Within r²SCAN, Pd3VS4 [P-43m] is found to have a states at the Fermi level of 1.27 per eV per atom.